Calculations on CoIrNi₂Si₂ (P4mm, no. 99) with HSE06 yield a volume of the unit cell (Z = 1) of 71.43 Å³.

With BLYP, we obtain for Ir₃Ru (Pm3̄m, no. 221) a volume of the unit cell of 60.10 Å³, a number of atoms in the cell of 4 and a volume per atom of 15.02 Å³.

With PBEsol, we obtain for marcasite chromium diantimonide (remark: not the ground state) a volume of the unit cell (Z = 2) of 128.2 Å³ and a volume per atom of 21.37 Å³.

With r²SCAN, we obtain for Co₇Ge₈Nb₈ (F4̄3m, no. 216) a volume of the unit cell of 1426 Å³, a number of formula units Z of 4 and a volume per atom of 15.50 Å³.

With PBEsol, we obtain for rock-salt ytterbium monoselenide (remark: doubtful) a volume of the unit cell (8 atoms) of 194.6 Å³.

With HSEsol, we obtain for HfZrIn (P4/nmm) a volume of the unit cell (Z = 2) of 135.5 Å³.

With PBEsol, we obtain for CuInW2O8 (P2) a volume of the unit cell of 138.7 Å³ and a number of atoms in the cell of 12.

Calculations on ZnFe4F14 (C2) with r2SCAN+U yield a volume of the unit cell (Z = 2) of 552.5 Å³.

With r²SCAN, we obtain for NiCo2VS4 (P-42m) a volume of the unit cell (8 atoms) of 147.2 Å³.

With rev-vdW-DF2, we obtain for bismuth oxysulfide (R3m, no. 160) a volume of the unit cell (hexagonal axes, Z = 3) of 289.8 Å³.

With r²SCAN, we obtain for ordered CdS₀.₃₇₅Se₀.₆₂₅ (R3m, no. 160) a volume of the unit cell (hexagonal axes, 48 atoms) of 1320 Å³.

Calculations on CaPd₂Sc (Fm3̄m, no. 225) with r²SCAN yield a volume of the unit cell of 309.6 Å³ and a number of atoms in the cell of 16.

Calculations on TiGe (F-43m) with PW91 yield a volume of the unit cell (8 atoms) of 201.2 Å³.

With PBE+U, we obtain for sarcopside-type Ni₃O₈P₂ a volume of the unit cell of 286.3 Å³ and a number of atoms in the cell of 26.

Calculations on Ag₂Cu (I4/mmm, no. 139) with HSE06 yield a volume of the unit cell of 95.20 Å³, a number of formula units Z of 2 and a volume per atom of 15.87 Å³.

With rev-vdW-DF2, we obtain for BiGe₂Sb₃Te₈ (R3m, no. 160) a volume of the unit cell (hexagonal axes, 42 atoms) of 1324 Å³.

Calculations on Bi₇CrNi₈Y₈ (F4̄3m, no. 216) with r²SCAN yield a volume of the unit cell (96 atoms) of 2139 Å³.

With PBEsol, we obtain for Mg₃Mn (Pm3̄m, no. 221) a volume of the unit cell of 76.71 Å³ and a number of atoms in the cell of 4.

Calculations on ordered W₀.₂₅Mo₀.₇₅Ru (P6̄m2, no. 187) with MACE-MPA-0 (machine-learned potential) yield a volume of the unit cell (8 atoms) of 119.5 Å³.

Calculations on CoGe₂Ni (P2₁, no. 4) with PBEsol yield a volume of the unit cell of 97.82 Å³ and a number of atoms in the cell of 8.

With LAK, we obtain for MoRu₄Y₃ (P4/mmm, no. 123) a volume of the unit cell of 154.1 Å³, a number of atoms in the cell of 8 and a volume per atom of 19.26 Å³.

Calculations on titanium disulfide (P3̄m1, no. 164) with PBE+D3(BJ) yield a volume of the unit cell (Z = 1) of 53.79 Å³ and a volume per atom of 17.93 Å³.

With PET-OMAD-S (machine-learned potential), we obtain for Sn₂Y (Fddd, no. 70) a volume of the unit cell (24 atoms) of 660.8 Å³ and a volume per atom of 27.53 Å³.

Calculations on tin dioxide (I4̄2d, no. 122) with PBE yield a volume of the unit cell (Z = 4) of 277.0 Å³.